Computed values

At the r2SCAN+U level, BMoO3 (C2/c) shows a maximum local moment m_max of 1.65 Bohr magnetons, a magnetisation μ0M of 0.00 T and a magnetic energy difference ΔE = E_other − EFM (lowest-energy other order) of -406 meV per magnetic atom.
According to r2SCAN meta-GGA, IrMg3O5 (C2/m) has a maximum local moment m_max of 0.46 Bohr magnetons, a magnetisation μ0M of 0.00 T and a magnetic energy difference ΔE = E_other − EFM (lowest-energy other order) of -9 meV per magnetic atom.
At the r2SCAN meta-GGA level, Au5Ru3 (P4/mmm) (remark: the magnetic order is undecided) shows a maximum local moment m_max of 0.76 Bohr magnetons, a magnetisation μ0M of 0.14 T, an absolute value of the spin polarization at EF of 12 % and a magnetic energy difference ΔE = E_other − EFM (lowest-energy other order) of 2 meV per magnetic atom.
According to r2SCAN meta-GGA, Hf2FeC2 (I4/mmm) (remark: the magnetic order is undecided) has a maximum local moment m_max of 2.28 Bohr magnetons, a magnetisation μ0M of 0.40 T, an absolute value of the spin polarization at EF of 16 % and a magnetic energy difference ΔE = E_other − EFM (lowest-energy other order) of 3 meV per magnetic atom.
According to r2SCAN meta-GGA, Ag2Zn2O5 (C2) has a maximum local moment m_max of 0.57 Bohr magnetons, a magnetisation μ0M of 0.00 T and an absolute value of the spin polarization at EF of 0.00 %.
At the r2SCAN meta-GGA level, cubic perovskite BaMoO3 (Pm-3m) shows a maximum local moment m_max of 0.82 Bohr magnetons, a magnetisation μ0M of 0.00 T, an absolute value of the spin polarization at EF of 0.00 % and a magnetic energy difference ΔE = E_other − EFM (lowest-energy other order) of -112 meV per magnetic atom.
According to r2SCAN+rVV10, Mn2Nb (I4/mmm) has a maximum local moment m_max of 3.48 Bohr magnetons, a magnetisation μ0M of 0.00 T, an absolute value of the spin polarization at EF of 0.00 % and a magnetic energy difference ΔE = E_other − EFM (lowest-energy other order) of -114.2 meV per magnetic atom.
According to r2SCAN meta-GGA, Zr2MoMnGe2 (P-4m2) has a maximum local moment m_max of 3.38 Bohr magnetons, a magnetisation μ0M of 0.00 T, an absolute value of the spin polarization at EF of 0.00 % and a magnetic energy difference ΔE = E_other − EFM (lowest-energy other order) of -12 meV per magnetic atom.
Measurements on MnO (phase not stated) find an ordered moment of 4.58 μB (for Mn, type-II antiferromagnetic phase). According to r2SCAN+U, MnO (P21/c) has a maximum local moment m_max of 3.99 Bohr magnetons, a magnetisation μ0M of 0.00 T and a magnetic energy difference ΔE = E_other − EFM (lowest-energy other order) of -125.6 meV per magnetic atom.
At the r2SCAN+rVV10 level, Mn2Sb4Zn3 (P3m1) shows a maximum local moment m_max of 4.21 Bohr magnetons, a magnetisation μ0M of 0.48 T, an absolute value of the spin polarization at EF of 27 % and a magnetic energy difference ΔE = E_other − EFM (lowest-energy other order) of 9 meV per magnetic atom.
According to r2SCAN+U+rVV10, AgMnSbO4F2 (P21/c) has a maximum local moment m_max of 2.55 Bohr magnetons, a magnetisation μ0M of 0.00 T and a magnetic energy difference ΔE = E_other − EFM (lowest-energy other order) of -4 meV per magnetic atom.
At the r2SCAN+rVV10 level, MnCuGa (P63/mmc) shows a maximum local moment m_max of 3.82 Bohr magnetons, a magnetisation μ0M of 0.00 T, an absolute value of the spin polarization at EF of 0.00 % and a magnetic energy difference ΔE = E_other − EFM (lowest-energy other order) of -29 meV per magnetic atom.
At the r2SCAN meta-GGA level, BiO4Ru (Pbcn) shows a maximum local moment m_max of 1.34 Bohr magnetons, a magnetisation μ0M of 0.00 T and a magnetic energy difference ΔE = E_other − EFM (lowest-energy other order) of -165 meV per magnetic atom.
According to r2SCAN+U, CoCs4O6Ti (C2/m) has a maximum local moment m_max of 2.93 Bohr magnetons, a magnetisation μ0M of 0.00 T and a magnetic energy difference ΔE = E_other − EFM (lowest-energy other order) of -3 meV per magnetic atom.
According to r2SCAN meta-GGA, Cd3Gd (P63/mmc) has a maximum local moment m_max of 7.26 Bohr magnetons, a magnetisation μ0M of 0.00 T, an absolute value of the spin polarization at EF of 0.00 % and a magnetic energy difference ΔE = E_other − EFM (lowest-energy other order) of -23 meV per magnetic atom.
At the r2SCAN meta-GGA level, Ag2Ir2O5 (Cmc21) shows a maximum local moment m_max of 0.40 Bohr magnetons, a magnetisation μ0M of 0.08 T, an absolute value of the spin polarization at EF of 19 % and a magnetic energy difference ΔE = E_other − EFM (lowest-energy other order) of 4 meV per magnetic atom.